GGA-PBEsol predicts that hafnium silicon selenide (No. 129) has a volume of the conventional unit cell (Z = 2) of 105.5 Å³ and a volume per atom of 17.59 Å³. r²SCAN gives Fe<sub>3</sub>YBa<sub>2</sub>O<sub>8</sub> (No. 123) a volume of the conventional unit cell of 182.4 Å³ and a number of formula units Z of 1. MACE-MPA-0 (machine-learned potential) gives Cd<sub>2</sub>SrO<sub>3</sub> (No. 71) a volume of the conventional unit cell of 185.7 Å³ and a number of formula units Z of 2. r²SCAN predicts that silicon dioxide (No. 20) has a volume of the conventional unit cell (24 atoms) of 358.7 Å³. GGA-PBEsol predicts that 2H delafossite copper indium oxide has a volume of the conventional unit cell (Z = 2) of 108.2 Å³ and a volume per atom of 13.52 Å³. PBEsol+D3(BJ) gives SC16 gallium(III) arsenide a volume of the conventional unit cell of 325.3 Å³, a number of formula units Z of 8 and a volume per atom of 20.33 Å³. r²SCAN gives In<sub>7</sub>Ag<sub>5</sub>Sr (No. 44) a volume of the conventional unit cell of 578.2 Å³ and a number of atoms in the cell of 26. r²SCAN+rVV10 predicts that Ru<sub>4</sub>Ag<sub>3</sub>Te<sub>9</sub>Br (No. 4) has a volume of the conventional unit cell of 792.9 Å³ and a number of formula units Z of 2. PET-MAD-S 1.6 (machine-learned potential) gives MgBaNa<sub>2</sub>P<sub>2</sub>O<sub>8</sub> (No. 147) a volume of the conventional unit cell of 169.3 Å³, a number of atoms in the cell of 14 and a volume per atom of 12.10 Å³. r²SCAN predicts that YCaPS (No. 123) has a volume of the conventional unit cell of 92.16 Å³ and a number of formula units Z of 1. PET-OMat-S (machine-learned potential) gives Pd5Mn2Sb (I4/mmm) (remark: not the ground state) a volume of the conventional unit cell (Z = 2) of 253.5 Å³. GGA-PBEsol predicts that InGa<sub>3</sub>PBi<sub>3</sub> (No. 38) has a volume of the conventional unit cell of 480.8 Å³ and a number of formula units Z of 2. DFT-LDA predicts that Y4N2Br3Cl3 (Cm) has a volume of the conventional unit cell (24 atoms) of 537.6 Å³ and a volume per atom of 22.40 Å³. PET-OMAD-S (machine-learned potential) gives GaInPAs (No. 156) a volume of the conventional unit cell of 96.31 Å³, a number of atoms in the cell of 4 and a volume per atom of 24.08 Å³. r²SCAN gives In<sub>4</sub>Ni<sub>2</sub>Sc<sub>3</sub> (No. 174) a volume of the conventional unit cell (9 atoms) of 172.7 Å³. MACE-MPA-0 (machine-learned potential) predicts that Al<sub>3</sub>CuAg (No. 107) has a volume of the conventional unit cell of 154.0 Å³, a number of atoms in the cell of 10 and a volume per atom of 15.40 Å³. HSE gives LaSiBi<sub>2</sub> (No. 123) a volume of the conventional unit cell (Z = 1) of 109.5 Å³. HSE06+D3 gives Nb5Ge3 (I4/mcm) a volume of the conventional unit cell of 504.3 Å³ and a number of formula units Z of 4. SevenNet-0 (machine-learned potential) predicts that chromium niobate (No. 63) has a volume of the conventional unit cell (Z = 4) of 320.3 Å³. r²SCAN+rVV10 gives TiSc<sub>3</sub>N<sub>4</sub> (No. 65) a volume of the conventional unit cell of 171.5 Å³, a number of formula units Z of 2 and a volume per atom of 10.72 Å³. PET-OMAD-S (machine-learned potential) predicts that Ga4BNAs4 (Imm2) has a volume of the conventional unit cell of 366.8 Å³ and a number of atoms in the cell of 20. GGA-PBE gives Ir<sub>2</sub>N (No. 225) a volume of the conventional unit cell of 154.4 Å³, a number of atoms in the cell of 12 and a volume per atom of 12.86 Å³. r²SCAN+rVV10 predicts that double perovskite AlSr<sub>2</sub>SbO<sub>6</sub> has a volume of the conventional unit cell (40 atoms) of 465.6 Å³. r²SCAN+rVV10 gives KSi<sub>4</sub>Se<sub>10</sub>H<sub>3</sub> (No. 2) a volume of the conventional unit cell (36 atoms) of 909.7 Å³. PBE+D3(BJ) predicts that WTaS3Se (Pm) has a volume of the conventional unit cell of 225.1 Å³ and a number of atoms in the cell of 12. PBEsol+D3(BJ) gives CaBaSe<sub>2</sub> (No. 123) a volume of the conventional unit cell of 120.2 Å³ and a number of atoms in the cell of 4. HSE predicts that Al<sub>15</sub>AgNi<sub>2</sub>Ti<sub>3</sub> (No. 8) has a volume of the conventional unit cell of 660.3 Å³ and a number of formula units Z of 2. GGA-PBEsol predicts that UNa<sub>3</sub>O<sub>4</sub> (No. 139) has a volume of the conventional unit cell of 212.2 Å³ and a number of atoms in the cell of 16. HSE gives YAlPAs (R3m) a volume of the conventional unit cell (hexagonal axes, Z = 6) of 643.9 Å³ and a volume per atom of 26.83 Å³. EAM (force field) gives Ni<sub>2</sub>Ti (No. 227) a volume of the conventional unit cell (24 atoms) of 308.5 Å³. optB88-vdW gives Ga<sub>3</sub>IrLa (No. 107) a volume of the conventional unit cell of 204.8 Å³ and a number of atoms in the cell of 10. MACE-MPA-0+D3(BJ) (machine-learned potential) gives Ti<sub>2</sub>PbSnO<sub>6</sub> (No. 99) a volume of the conventional unit cell of 138.1 Å³ and a number of atoms in the cell of 10.